DFT results

Ca<sub>5</sub>Ga<sub>2</sub>Sn in I4/mcm was studied in r²SCAN, where its unit cell volume equals 957.4 Å³ and its number of atoms in the cell equals 32.

L12 TaIr3 in Pm-3m was studied in GGA-PBE, where its volume of the conventional unit cell equals 60.37 Å³ and its number of atoms in the cell equals 4.

Within WC, Cd<sub>6</sub>LaSc in P4/mmm is found to have a cell volume V (Z = 1) of 172.9 Å³.

TiTa2C3 in Immm was studied in r²SCAN, where its unit-cell volume equals 129.6 Å³ and its number of atoms in the cell equals 12.

Within r²SCAN+rVV10, NaOH in Ama2 is found to have a unit cell volume (12 atoms) of 111.2 Å³ and a volume per atom of 9.270 Å³.

Within r²SCAN, AgIrPt<sub>4</sub>Al<sub>8</sub> in P2/m is found to have a unit cell volume of 217.1 Å³ and a number of atoms in the cell of 14.

Hf3SiO8 in R-3 was studied in GGA-PBE (remark: doubtful), where its conventional cell volume (hexagonal axes) equals 382.4 Å³, its number of formula units Z equals 3 and its volume per atom equals 10.62 Å³.

Within r²SCAN+rVV10, B1 TlCl is found to have a unit cell volume of 257.6 Å³ and a number of atoms in the cell of 8.

Si<sub>7</sub>Ge in Cm was studied in MACE-MPA-0 (machine-learned potential), where its unit cell volume equals 334.4 Å³ and its number of formula units Z equals 2.

Within PET-OMAD-S (machine-learned potential), Pb<sub>4</sub>HgS<sub>5</sub> in I4 is found to have a unit cell volume of 493.4 Å³, a number of formula units Z of 2 and a volume per atom of 24.67 Å³.

Within GGA-PBEsol, α-KHF2 in I4/mcm is found to have a cell volume V of 212.3 Å³, a number of atoms in the cell of 16 and a volume per atom of 13.27 Å³.

CeY11Co35GaB24 in Cm was studied in r²SCAN, where its volume of the unit cell (Z = 2) equals 1562 Å³.